Crystal & Space group & Theory & Result \\
\hline
cubic Rh-Pd-Cu-Ga compound RhPdCuGa & F-43m, No. 216 & GGA-PBEsol & conventional cell volume (16 atoms) 210.4 Å³ \\
monoclinic NbO$_{2}$(CNO) & C2, No. 5 & r2SCAN+rVV10 & conventional cell volume 354.2 Å³; number of formula units Z 4; volume per atom 14.76 Å³ \\
Rb2IrClBr5 & I4mm & PET-OMat-S (machine-learned potential) & conventional cell volume 599.0 Å³; number of atoms in the cell 18 \\
AgCuU2V2O12 & P21/c & r²SCAN & conventional cell volume (36 atoms) 611.3 Å³ \\
bcc Co & - & optB86b-vdW & conventional cell volume (2 atoms) 21.45 Å³ \\
rhombohedral copper nickel fluoride (Cu$_{5}$NiF$_{8}$) & R-3m, No. 166 & PBE+U & conventional cell volume (hexagonal axes, 42 atoms) 546.4 Å³ \\
Nb2VCN2 & P-6m2 & MACE-MPA-0 (machine-learned potential) & conventional cell volume 62.69 Å³; number of atoms in the cell 6 \\
orthorhombic titanium molybdenum nitride (TiMo$_{3}$N$_{2}$) & Imm2, No. 44 & PET-MAD-S 1.6 (machine-learned potential) & conventional cell volume (Z = 2) 142.7 Å³; volume per atom 11.89 Å³ \\
tetragonal Ba$_{5}$CaN$_{2}$Sb$_{2}$ & I4/mmm, No. 139 & MACE-MPA-0+D3(BJ) (machine-learned potential) & conventional cell volume (20 atoms) 615.3 Å³ \\
orthorhombic AgZnCdTlS$_{4}$ & Aem2, No. 39 & PET-OMat-S+D3(BJ) (machine-learned potential) & conventional cell volume (Z = 4) 757.1 Å³ \\
C15 LaPt$_{2}$ & Fd-3m, No. 227 & GGA-PBE & conventional cell volume (Z = 8) 486.8 Å³ \\
Cs2NaSbClF5 & I4mm & PET-OMat-S+D3(BJ) (machine-learned potential) & conventional cell volume (20 atoms) 426.4 Å³; volume per atom 21.32 Å³ \\